InB4AsSb4 [R3m] by GGA-PBEsol => conventional cell volume (hexagonal axes, Z = 3) 591.6 Å³
CaZrAsPO8 [Cm] by GGA-PBEsol => conventional cell volume (Z = 2) 328.3 Å³
TiPdGe [P-62m] by r²SCAN => conventional cell volume (9 atoms) 140.2 Å³
Ga2SbF [P-6m2] by LDA => conventional cell volume (Z = 2) 182.1 Å³
tetragonal SrTiO3 [I4/mcm] by GGA-PBE => conventional cell volume 246.1 Å³, number of formula units Z 4
LiAuBr2 [R-3m] by GGA-PBEsol => conventional cell volume (hexagonal axes, Z = 3) 309.6 Å³, volume per atom 25.80 Å³
rock-salt YAs by TPSS => conventional cell volume 197.1 Å³, number of formula units Z 4, volume per atom 24.63 Å³
RbLaS2 [R-3m] by PET-OMat-S (machine-learned potential) => conventional cell volume (hexagonal axes, Z = 3) 373.5 Å³, volume per atom 31.12 Å³
Ti2WAl intermetallic [P4/mmm] by r²SCAN => conventional cell volume (Z = 1) 64.51 Å³, volume per atom 16.13 Å³
TiNiSi2 [Pmn21] by GGA-PBE => conventional cell volume 104.9 Å³, number of formula units Z 2
erbium bismuth nitride Er2BiN2 [I4/mmm] by GGA-PBEsol => conventional cell volume (10 atoms) 185.1 Å³
strontium iron silver oxide Sr2FeAgO6 [R-3] by CHGNet 0.3.0 (machine-learned potential) => conventional cell volume (hexagonal axes, 30 atoms) 380.9 Å³
Gd2Ru2Al intermetallic [C2/c] by r²SCAN => conventional cell volume 410.0 Å³, number of atoms in the cell 20
Al3Ga4N4P3 [Imm2] by rev-vdW-DF2 => conventional cell volume 414.9 Å³, number of formula units Z 2
Eu2ScP2Cl [P-3m1] by r²SCAN => conventional cell volume (6 atoms) 143.3 Å³
diamond-cubic Ge [Fd-3m] by PET-OMAD-S (machine-learned potential) => conventional cell volume 182.4 Å³, number of atoms in the cell 8
lanthanum nickel copper carbide La2NiCuC [P4/mmm] by r²SCAN => conventional cell volume (5 atoms) 102.8 Å³, volume per atom 20.55 Å³
wurtzite CdS [P63mc] by GGA-PBE => conventional cell volume (Z = 2) 105.3 Å³
InGa5Al2P6Sb2 [Fmm2] by GGA-PBEsol => conventional cell volume 1454 Å³, number of formula units Z 4, volume per atom 22.72 Å³
barium copper antimonide BaCu2Sb2 [P4/nmm] by r²SCAN => conventional cell volume (10 atoms) 236.2 Å³
lithium manganese zinc arsenide Li2Mn3Zn2As4 [I-42m] by r2SCAN+rVV10 => conventional cell volume (Z = 2) 409.9 Å³
sodium copper sulfide NaCu4S4 [P-3m1] by r²SCAN => conventional cell volume (Z = 1) 150.9 Å³
lead bismuth fluoride PbBiF5 [C2/c] by SevenNet-0 (machine-learned potential) => conventional cell volume (28 atoms) 605.1 Å³
ZrRu2Sn [Fm-3m] by LDA => conventional cell volume (16 atoms) 257.6 Å³